When PtCa₂O₄ (Pbam) is calculated with DFT-r2SCAN, the net magnetic moment is 0.00 μB/formula unit. We ran HSEsol on BeAg₂SiTe₄ (I-4) and found that its net magnetic moment is 0.00 μB/formula unit.